{"compound": "Ca3Pd6Ga2", "space_group": "Im-3m", "method": "DFT (r2SCAN)", "electrons per atom (filled shells, Pd 4d)": 9.4, "band centre from the Fermi level (filled shells, Pd 4d) [eV]": -3.07, "electrons per atom (filled shells, Ga 4s)": 1.4, "band centre from the Fermi level (filled shells, Ga 4s) [eV]": -6.74, "electrons per atom (filled shells, Ga 4p)": 2.3, "band centre from the Fermi level (filled shells, Ga 4p) [eV]": -3.21}
{"compound": "hexagonal ZrNbAlC", "space_group": "P63mc, #186", "method": "DFT (r2SCAN)", "energy of formation [eV/atom]": -0.67}
{"compound": "(10-10) D019 Co3Pt surface", "system": "terminated by Pt over Co", "method": "DFT (r2SCAN)", "outer atoms move out from slab middle (Pt) [Å]": -0.01}
{"compound": "monoclinic Pb4TiO6", "space_group": "Cc, #9", "method": "DFT (r2SCAN)", "largest Pockels coefficient [pm/V]": 5.93, "largest n3r [pm/V]": 71.0, "largest n3r over the permittivity along the field [pm/V]": 2.76}
{"compound": "Pd2Se", "space_group": "C2/c", "method": "hybrid DFT (HSE06)", "calculated band gap [eV]": 0.00, "measured": "Pd2Se (phase not stated): band gap 0 eV (a metal, no gap)"}
{"compound": "monoclinic Au2Al2STeSe2", "space_group": "C2, #5", "method": "DFT (r2SCAN)", "remark": "without LO-TO splitting", "top optical phonon [cm-1]": 398}
{"compound": "monoclinic Mg3AuGa3", "space_group": "C2/m, #12", "method": "DFT (r2SCAN)", "energy of formation [eV/atom]": -0.28}
{"compound": "tetragonal CaNiPtSi2", "space_group": "I-4m2, #119", "method": "DFT (r2SCAN)", "absorption of a small sphere in water (400 to 700 nm) [μm²/μm³]": 25, "absorption of a small sphere in water (700 to 1350 nm) [μm²/μm³]": 6.0}
{"compound": "cubic Sc4PSe3", "space_group": "Pm-3m, #221", "system": "+2% isotropic strain within the (111) plane", "method": "HSE03", "calculated band gap [eV]": 0.00}
{"compound": "palladseite (Pd17Se15)", "method": "DFT (r2SCAN)", "bulk modulus [GPa]": 109}
{"compound": "hexagonal W3Te2Se4", "space_group": "P-6m2, #187", "system": "vacant Te site (VTe), at the allowed chemical potentials that minimize its formation energy", "method": "r2SCAN+rVV10 with HSE06 band edges", "formation energy with Fermi level at valence band top (charge +1) [eV]": 1.75, "formation energy with Fermi level at valence band top (charge 0) [eV]": 1.58, "formation energy with Fermi level at valence band top (charge -1) [eV]": 2.77, "formation energy with Fermi level at valence band top (charge -2) [eV]": 4.05}
{"compound": "(112) tetragonal Mn3Co4Ge surface", "space_group": "I4/mmm, #139", "method": "DFT (r2SCAN)", "work function [eV]": 4.01}
{"compound": "HfO2(001) (Pbca) on top of HgI2(001)", "method": "r2SCAN+rVV10 with HSE06 band edges", "valence offset (film less substrate) [eV]": -2.00, "conduction offset (film less substrate) [eV]": 2.25}
{"compound": "hexagonal Ca2Mg6Sn3", "space_group": "P-62m, #189", "method": "DFT (r2SCAN)", "electrons outside the atoms per formula unit": 1.25}
{"compound": "monoclinic lithium hydrogen tartrate", "space_group": "P21, #4", "method": "r2SCAN+rVV10", "electron density of states mass [m_e]": 11, "effective density of conduction states at 300 K [per cm³]": 9.3e+20, "distance to the next conduction band [eV]": 0.00, "hole mass [m_e]": 7.9, "hole density of states mass [m_e]": 13, "effective density of valence states at 300 K [per cm³]": 1.1e+21}
{"compound": "monoclinic Sc3ZrRu", "space_group": "C2/m, #12", "method": "DFT (r2SCAN)", "resistivity times mean free path along worst axis [×10⁻¹⁶ Ω m²]": 46.3}
{"compound": "Ba2TaWO6", "space_group": "Fm-3m", "system": "at 600 K", "method": "r2SCAN+U", "frequency below which heat is carried in 100 nm grains (50%) [cm-1]": 111, "frequency below which heat is carried in 100 nm grains (90%) [cm-1]": 322}
{"compound": "orthorhombic Ga2GeO5", "space_group": "Cmcm, #63", "system": "substitutional Mg impurity at the Ga site (MgGa)", "method": "r2SCAN with HSE06 band edges", "remark": "further charges may be stable", "zero phonon line (electron capture at charge 0) [eV]": 3.16, "relaxation energy (electron capture at charge 0) [eV]": 1.43, "mean phonon energy (electron capture at charge 0) [meV]": 56, "lower bound on the Huang Rhys factor (electron capture at charge 0)": 25.4, "classical barrier to nonradiative capture (electron capture at charge 0) [eV]": 0.53, "emission peak if radiative (electron capture at charge 0) [eV]": 1.73}
{"compound": "monoclinic Bi2Te2Se", "space_group": "P21/m, #11", "method": "DFT (r2SCAN)", "volume [Å³/atom]": 34.1}
{"compound": "tetragonal MnPd9Te2", "space_group": "P4/mmm, #123", "method": "DFT (r2SCAN)", "volume [Å³/atom]": 16.1}
{"compound": "(11-20) rhombohedral RbCrSe2 surface", "space_group": "R3m, #160", "system": "film thickness 3.8 Å", "method": "BLYP", "net moment [μB/atom]": 0.75}
{"compound": "zinc selenide", "system": "N–H complex (N_Se–H_i)", "method": "hybrid DFT (HSE06)", "binding energy (positive if they attract) (N_Se(-1) + H_i(+1) → N_Se–H_i(0)) [eV]": 2.19}
{"compound": "tetragonal Cr2Si", "space_group": "I4/mmm, #139", "method": "DFT (r2SCAN)", "energy of formation [eV/atom]": -0.07}
{"compound": "Mn3Cr2Sn(PO4)6", "space_group": "P1", "method": "r2SCAN+U", "energy of formation [eV/atom]": -2.29}
{"compound": "Co4Ir5", "space_group": "Immm", "method": "DFT (r2SCAN)", "states at the Fermi level [per eV per atom]": 1.04}
{"compound": "orthorhombic VNiPd2As2", "space_group": "Pmc21, #26", "method": "DFT (r2SCAN)", "electrons per atom (filled shells, V 3d)": 4.0, "band centre from the Fermi level (filled shells, V 3d) [eV]": -1.82, "electrons per atom (filled shells, Ni 3d)": 8.9, "band centre from the Fermi level (filled shells, Ni 3d) [eV]": -2.27, "electrons per atom (filled shells, Pd 4d)": 9.2, "band centre from the Fermi level (filled shells, Pd 4d) [eV]": -3.48}
{"compound": "magnesium metasilicate post-perovskite", "space_group": "Cmcm, #63", "method": "DFT (r2SCAN)", "rms displacement at 298 K (O, a) [Å]": 0.058, "rms displacement at 298 K (O, b) [Å]": 0.059, "rms displacement at 298 K (O, c) [Å]": 0.058}
{"compound": "CaAu2Ge", "space_group": "Pnma", "method": "DFT (r2SCAN)", "quadrupole coupling size (Ge) [MHz]": 26.5, "highest NQR line (Ge) [MHz]": 4.23}
{"compound": "monoclinic Na2SrPuSe4", "space_group": "P2/m, #10", "method": "r2SCAN+rVV10", "energy above hull [meV/atom]": 33, "cohesive energy [eV/atom]": 4.06, "density [g/cm³]": 5.34, "formation energy with spin-orbit coupling [eV/atom]": -1.710}
{"compound": "RbVF4·2H2O", "space_group": "C2/c", "method": "r2SCAN+U", "gap slope with pressure [meV/GPa]": -22.7, "calculated gap slope with log volume [eV]": 0.52, "calculated least direct gap slope with log volume [eV]": 0.48, "log moment slope with log volume": 0.01, "hydrostatic bulk modulus [GPa]": 23.1}
{"compound": "non-crystalline Al0.75Zr0.2Ti0.05O1.625", "method": "r2SCAN+rVV10", "remark": "a learned potential made the glass; this method failed its lab check; its conductivities tend to be low", "Allen-Feldman thermal conductivity at 300 K [W/(m K)]": 1.25, "thermal diffusivity at 300 K [mm²/s]": 0.506}
{"compound": "laurionite-type barium hydroxide iodide", "system": "antisite I on the O sublattice (IO)", "method": "r2SCAN+rVV10 with HSE06 band edges", "zero phonon line (electron capture at charge 0) [eV]": 2.47, "relaxation energy (electron capture at charge 0) [eV]": 1.18, "mean phonon energy (electron capture at charge 0) [meV]": 91, "classical barrier to nonradiative capture (electron capture at charge 0) [eV]": 0.36, "emission peak if radiative (electron capture at charge 0) [eV]": 1.30, "emission width at 300 K (electron capture at charge 0) [eV]": 0.79}